Simulation summary

trigonal TaWC [P3m1, trigonal] by DFT-r2SCAN → volume of the unit cell (3 atoms) 39.27 Å³
stannite-type Zn2CuInS4 by DFT (LDA) → volume of the unit cell (Z = 2) 309.2 Å³